DFT results

alpha-Li₂O, Mg incorporated on the Li sublattice (Mg_Li), Δμ at the growth limit of lowest defect ΔHf
functional: r²SCAN with HSE06 band edges
remark: further charges may be stable
formation energy at the VBM for charge state +1: -3.05 eV

Zr₅AlSn₃ [P6₃/mcm], Pb incorporated on the Al sublattice (Pb_Al), substituted fraction x = 1/4
functional: DFT-HSE06
substitutional energy: 0.8 eV

Rb2KYF6 [P21/c]
functional: DFT-r2SCAN
occupation n_2p per F atom: 5.7
DOS-weighted average of E − E_VBM over occupied F 2p states: -0.54 eV

stannite-type Cu₂CdSnSe₄
functional: r²SCAN+rVV10, corrected for spin-orbit coupling
calculated energy gap: 0.0 eV
experiment: band gap = 0.96 eV (tetragonal)

ordered Sn₀.₄Si₀.₂Ge₀.₄ [R3m], ε_biax = -2.4% in the (0001) plane
functional: DFT-PBEsol
atomic volume: 26 Å³/atom

LaGaO₃ [Imma], p-type conduction
functional: HSE06 + spin-orbit coupling
Seebeck coefficient (1e+18 cm⁻³ doping, 600 K): 830 μV K⁻¹
Seebeck coefficient (1e+19 cm⁻³ doping, 600 K): 632 μV K⁻¹
Seebeck coefficient (1e+20 cm⁻³ doping, 600 K): 434 μV K⁻¹
Seebeck coefficient (1e+21 cm⁻³ doping, 600 K): 239 μV K⁻¹

AgZnSn [F4̄3m]
functional: DFT-PBEsol
atomic volume: 21 Å³/atom

Ta₃Zn₃C [Fd3̄m]
functional: DFT-r2SCAN
free-carrier plasma energy without interband screening: 1.81 eV
lowest plasmon energy: 18.16 eV
solar absorptance of an opaque sample: 46 %
daylight transmittance of a 10 nm film: 24 %
average interband contribution to Im(ε) in the 800–2500 nm range: 39

AgCoPO₄ [I4̄]
functional: r²SCAN+U
bulk-to-shear modulus ratio: 5.38
speed of longitudinal sound waves: 4.76 km s⁻¹
transverse elastic wave velocity vt: 1.84 km s⁻¹
average sound speed v_avg: 2.08 km s⁻¹
T_Debye: 255 K
minimum lattice thermal conductivity: 0.79 W/(m K)

Cu₃NbS₄(110)/Ga₂AsP(112) [zincblende (110)] interface
functional: r²SCAN+rVV10 with HSE06 band edges
Ev(film) - Ev(substrate): -1.03 eV
Ec(film) - Ec(substrate): -0.21 eV

RbCO₂F [P2₁/m]
functional: DFT-r2SCAN
electron mass 24° off the [101] direction: 0.54 m_e
effective electron mass m*e (∥ [101̄]): 0.68 m_e
b-axis electron effective mass: 0.72 m_e

ordered AgGa₀.₅Al₀.₅S₂ [I4̄], (110) face, terminated by S over AgGa, from the bulk band edges
functional: DFT-r2SCAN
surface electron affinity (EA): 4.2 eV

SrMgF₄ [P2₁/c]
functional: DFT-HSE06
calculated energy gap: 9.0 eV

La₁₃Zn₂ [P1̄]
functional: DFT-r2SCAN
44 component of the elastic stiffness tensor in Voigt notation: 20.3 GPa
55 component of the elastic stiffness tensor in Voigt notation: 13.9 GPa
66 component of the elastic stiffness tensor in Voigt notation: 15.5 GPa
14 component of the elastic stiffness tensor in Voigt notation: 0.7 GPa
15 component of the elastic stiffness tensor in Voigt notation: 4.2 GPa
16 component of the elastic stiffness tensor in Voigt notation: 0.6 GPa

P₄SO₆ [P2₁/c], at 3 GPa
functional: PET-OMat-S+D3(BJ) (machine-learned potential)
softest optical mode frequency at q = 0 (negative if unstable): 51.65 1/cm

WPd₃Pt₁₂ [P4/mmm]
functional: DFT-r2SCAN
maximum ρλ over the transport axes: 20.7 ×10⁻¹⁶ Ω m²
current spin polarization: -3 %